Calculated properties

At the GW (G₀W₀@PBEsol) level, I (I4/mmm) (at 2 GPa) shows a density of electronic states g(E) within roughly 0.2 eV on either side of the Fermi level of 0.450 states/eV per atom and a ⟨v$_F$⟩ of 13.59 10⁵ m/s.
At the DFT-PBEsol level, Cu3CdZn2Te6 (P3m1) shows a lowest optical-branch frequency at the BZ center (negative for an imaginary mode) of 18.76 cm⁻¹.
At the r2SCAN+rVV10 with HSE06 band edges level, monolayer WSeTe stacked on monolayer indium monoselenide (remark: this method failed a lab check: barrier for holes) shows an E$_v$(bottom layer) - E$_v$(top layer) of -1.73 eV.
At the DFT-HSE06 level, NiBa$_2$As$_2$ (Cmcm) shows a computed E$_g$ of 0.00 eV.
At the DFT-r2SCAN level, Rh$_6$V$_7$ (R$\bar{3}$m) shows a ħω_p of 1.91 eV, a root-mean-square Fermi velocity of 1.60 ×10⁵ m/s, a ρλ of 24.2 ×10⁻¹⁶ Ω m², a minimum unscreened plasma frequency of 1.89 eV, a Drude plasma energy (maximum over directions) of 1.95 eV and a resistivity–mean free path product along the best axis of 22.4 ×10⁻¹⁶ Ω m².
At the LAK level, B$_4$C (Cm) (remark: in the model cell's axes, which needn't be the real crystal's) shows a C11 of 533 GPa, a C12 of 85.9 GPa, a C13 of 84.9 GPa, a C33 of 582 GPa, a C44 of 226 GPa and a C66 of 203 GPa.
According to r2SCAN+rVV10, PbO (Pnma) (-3% biaxial strain in the (100) plane) has a lowest optical-branch frequency at the BZ center (negative for an imaginary mode) of 16.04 cm⁻¹.
At the DFT-r2SCAN level, AuBa$_2$O$_2$Br (R$\bar{3}$m) shows an atomic volume of 27.1 A^3/atom.
At the DFT-r2SCAN level, AgCuCl6 (P312) shows a density of electronic states g(E) within roughly 0.2 eV on either side of the Fermi level of 0.882 states/eV per atom.
According to r2SCAN with spin–orbit coupling, positive charge carriers (holes) in YNaGeO$_4$ (Pnma) has a maximum PF/τ at 300 K of 11 ×10¹⁰ W/(m K² s), a maximum PF/τ at 600 K of 18 ×10¹⁰ W/(m K² s) and a maximum PF/τ at 900 K of 21 ×10¹⁰ W/(m K² s).
At the DFT-r2SCAN level, HfY$_2$O$_5$ (Cmcm) shows a ratio of bulk to shear moduli (K/G) of 2.98, a P-wave velocity V$_P$ of 6.16 km/s, a v$_t$ of 2.97 km/s, an average speed of sound of 3.34 km/s, a Θ$_D$ of 398 K and a κ$_L$,min of 1.1 W/(m K).
According to DFT-r2SCAN, Pb$_2$Ni$_9$Ge (P$\bar{3}$m1) has an atomic volume of 12.6 A^3/atom.
At the DFT-r2SCAN level, Nb$_2$RaK$_2$O$_7$ (I4/mmm) shows an atomic volume of 15.0 A^3/atom.
According to DFT-r2SCAN, In$_3$AuPd$_5$ (P6$_3$/mcm) has an Im ε$_{inter}$ at ħω = 3 eV of 7.5 and an Im ε$_{inter}$ at ħω = 5 eV of 5.9.
According to DFT-r2SCAN, BiCuPd$_4$ (C2/m) has a reflectivity for light of wavelength 450 nm of 56 %, a reflectivity for light of wavelength 550 nm of 58 %, a reflectivity for light of wavelength 633 nm of 61 % and a reflectivity for light of wavelength 650 nm of 62 %.
At the DFT-r2SCAN level, Ga$_3$CoMg$_2$ (Cmcm) shows a K$_0$ of 82 GPa.
According to r2SCAN+DMFT at 600 K with a fixed double counting, TiKTe$_2$ (P2/c) (double counting: fixed, bands: r2scan, kelvin: 600) has a magnetic-ion contribution to the states at the poorer edge of the DMFT gap (0 if there is no gap or a wide band sets it) of 0.00 %.
According to DFT-r2SCAN, Ga$_{12}$IrY$_4$ (Im$\bar{3}$m) has a DOS at E$_F$ with SOC of 0.27 per eV per atom.
According to r2SCAN with spin–orbit coupling, conduction electrons in SnZnMgF$_6$ (P312) has a Seebeck coefficient at 900 K and a carrier concentration of 1e+18 cm⁻³ of -610 uV/K, a Seebeck coefficient at 900 K and a carrier concentration of 1e+19 cm⁻³ of -414 uV/K, a Seebeck coefficient at 900 K and a carrier concentration of 1e+20 cm⁻³ of -232 uV/K and a Seebeck coefficient at 900 K and a carrier concentration of 1e+21 cm⁻³ of -123 uV/K.
At the r2SCAN with spin–orbit coupling level, Fr$_2$ZrP$_2$O$_8$ (P$\bar{3}$m1) shows a valence-band spin splitting Δ$_v$ of 0.00 meV, a valence-band spin-splitting coefficient α of 0.00 eV Å, a conduction-electron spin splitting of 0.00 meV and a spin-splitting strength α in the conduction band of 0.00 eV Å.
According to DFT-r2SCAN, Ag8Cu8Hg8CrGe7S32 (I-4) has a density of 5.54 g/cm3 and an atomization energy per atom of 3.20 eV atom⁻¹.
According to r2SCAN+rVV10, tetragonal BaZrN$_2$(001) covered by cubic TiRu(100) has a shortest distance across the interface of 2.00 Å and an interface dipole (ID) of 3.84 eV.
According to r2SCAN with HSE06 band edges, substitutional Al on the Mg site in ZnMg$_5$O$_6$ (C2/m) (site 2a at 0 0 0, in the growth that favours it most) has a midgap formation energy of 0.24 eV.
At the r2SCAN+rVV10 level, LiBrO$_4$·3H$_2$O (P6$_3$mc) shows an upper-bound estimate of the polarization reversal barrier E$_b$ of 202 meV atom⁻¹, an upper limit on the depth of the polar energy well of 202 meV atom⁻¹, an upper bound on the ideal switching field of 147 MV/cm and a total-energy difference E(nonpolar reference) − E(polar) of 202 meV atom⁻¹.
According to DFT-r2SCAN, the (100) surface of CaMgPb (Pnma) has a surface energy γ of 0.72 J m⁻².
When Pd on ZnS is measured, the Schottky barrier for electrons is 1.87 eV (300 K, n-type, highest reported value). At the r2SCAN with HSE06 band edges level, Pd on ZnS(001) (remark: this method failed a lab check: a barrier's change between two contacts on one III–V crystal; this method failed a lab check: a barrier's change between two nitrides or other such compounds on Si or Ge) shows an n-type Schottky barrier of 1.76 eV and a p-type Schottky barrier of 1.59 eV.
Experiment gives HgTe (phase not stated) at ambient pressure a band gap of 0.0 eV (zero-gap material). According to optB86b-vdW, HgTe (P6$_3$/mmc) (at 0.5 GPa) has a computed E$_g$ of 0.00 eV.
According to DFT-r2SCAN, In$_3$ZnPt$_2$Ca$_2$ (Cm) has a lightness in the CIE L*a*b* color space of 76, a CIELAB red-green coordinate a* of 5, a color parameter b* of 1 and a colour coordinate C* (CIELAB) of 5.
According to r2SCAN+rVV10, Ni$_2$SbTe$_2$ (P6$_3$/mmc) has a shear modulus μ of 26.1 GPa, a tensile modulus of 67.4 GPa, a Poisson coefficient of 0.29, a density of 7.88 g/cm3, an inverse volume compressibility of 42.7 GPa and an A$_U$ of 1.3.
At the DFT-r2SCAN level, CuBS$_2$ (C222) shows a shear modulus μ of 69 GPa and a tensile modulus of 174 GPa.
At the DFT-PBEsol level, Ga$_3$BP$_3$Sb (P3m1) shows a K$_0$ of 80 GPa.
At the DFT-r2SCAN level, Pd$_3$CaSr$_2$As$_4$ (P$\bar{4}$m2) shows a C$_{abs}$/V of a small sphere in water (400–700 nm) of 22 μm²/μm³ and a C$_{abs}$/V of a small sphere in water (700–1350 nm) of 11 μm²/μm³.